Task: estimate the PBEsol result for CaGd3Cd12 (P-6m2).
Answer: conventional cell volume 367.4 Å³ and number of formula units Z 1

Q: What does r2SCAN give for Ti₂V₃W₂ (R-3m, #166)?
A: The unit cell volume (hexagonal axes) is 319.6 Å³ and the number of atoms in the cell is 21.

Task: estimate the PBE result for RuPt₂NiAl₄ (Pmmm, #47).
Answer: unit cell volume 109.8 Å³ and number of atoms in the cell 8

Task: estimate the LDA result for SbSeCl (P2₁/m, #11).
Answer: cell volume (6 atoms) 158.9 Å³

Task: estimate the r2SCAN result for TaNbAsO7F (Amm2).
Answer: cell volume 247.0 Å³ and number of atoms in the cell 22

Task: estimate the PBEsol result for Ni5MgAs (P4/mmm).
Answer: unit-cell volume 85.54 Å³ and number of atoms in the cell 7

Task: estimate the PET-OMat-S (machine-learned potential) result for FeNi₂Ag (R-3m, #166).
Answer: volume of the unit cell (hexagonal axes) 154.5 Å³, number of atoms in the cell 12 and volume per atom 12.87 Å³

Q: What does PET-MAD-S 1.6 (machine-learned potential) give for Ba₃LiMg₄ (P4/mmm, #123)?
A: The unit cell volume (8 atoms) is 290.5 Å³.

Task: estimate the PBEsol result for In₂Al₂As₃Sb (Pm, #6).
Answer: volume of the unit cell 215.1 Å³, number of formula units Z 1 and volume per atom 26.89 Å³

Q: What does PBEsol give for B2 MgAu?
A: The unit cell volume (Z = 1) is 34.50 Å³.

Q: What does PET-OMAD-S (machine-learned potential) give for Pd₄GeSi (P-6, #174)?
A: The cell volume is 257.8 Å³ and the number of atoms in the cell is 18.

Q: What does r2SCAN give for HfPd₂Cu (I4/mmm, #139)?
A: The unit cell volume is 121.7 Å³ and the number of atoms in the cell is 8.